With r2SCAN+rVV10, we obtain for BaHg2O2 [C2/m, monoclinic] a unit cell volume (Z = 2) of 219.1 Å³. Calculations on In3Ga2Al3P8 [Cm] with vdW-DF yield a unit cell volume of 765.3 Å³ and a number of formula units Z of 2.